MgZr2H6 in P-3m1 / r2SCAN / net magnetic moment: 0.00 μB/formula unit
WV3Se6Te2 in P3m1 / PBEsol (remark: another spin order may be lower) / magnetic moment per formula unit: 2.16 μB
K2Np2PuS6 in C2/m / r2SCAN+rVV10 / total magnetic moment: 12.00 μB/formula unit
Cr3Pd12Au in P4/mmm / r2SCAN / net magnetic moment per f.u.: 0.00 μB
TiMn2 Laves phase / B3LYP (remark: in its own antiferromagnetic order) / net magnetic moment: 0.00 μB/formula unit
ZrVSe2Te2 in P3m1 / r2SCAN+rVV10 (remark: another spin order may be lower) / net magnetic moment: 1.20 μB per formula unit
BiZrO4 in P-1 / r2SCAN / magnetic moment per formula unit: 0.00 μB
Ti3CrC4 in Cmmm / r2SCAN (remark: the magnetic order is undecided) / magnetic moment per formula unit: 1.77 μB